Computed values

We ran r²SCAN on Ba3CaZn4Ge4 in C2/m and found that its unit-cell volume is 629.1 Å³ and its number of formula units Z is 2.
We ran r²SCAN+rVV10 on Pb7S2Se3Te2 in R3m and found that its unit-cell volume (hexagonal axes, Z = 3) is 1582 Å³.
When Ni5CuP in P4/mmm is calculated with r²SCAN, the unit-cell volume (Z = 1) is 77.42 Å³ and the volume per atom is 11.06 Å³.
When 2H-tungsten disulfide is calculated with r²SCAN+rVV10, the unit-cell volume is 108.6 Å³ and the number of formula units Z is 2.
When SnZnO2 in P4mm is calculated with PBE+D3(BJ), the unit-cell volume (16 atoms) is 255.4 Å³.
When C14H10N2O5 in P21 is calculated with r²SCAN+rVV10, the unit-cell volume is 585.9 Å³ and the number of formula units Z is 2.
When Y5AgBi3 in P63/mcm is calculated with r²SCAN, the unit-cell volume (Z = 2) is 491.9 Å³.
We ran r²SCAN+rVV10 on scheelite erbium orthovanadate and found that its unit-cell volume (24 atoms) is 273.1 Å³ and its volume per atom is 11.38 Å³.
We ran r²SCAN on BaRhPdSn2 in P4/nmm and found that its unit-cell volume (10 atoms) is 238.8 Å³.
We ran B3LYP on calcite-type indium borate in R-3c and found that its unit-cell volume (hexagonal axes) is 322.5 Å³ and its number of atoms in the cell is 30.
We ran r²SCAN on In2AlN2As in P3m1 and found that its unit-cell volume (Z = 2) is 209.8 Å³.
We ran r²SCAN+rVV10 on BaPtP in P2_13 and found that its unit-cell volume is 279.7 Å³, its number of atoms in the cell is 12 and its volume per atom is 23.31 Å³.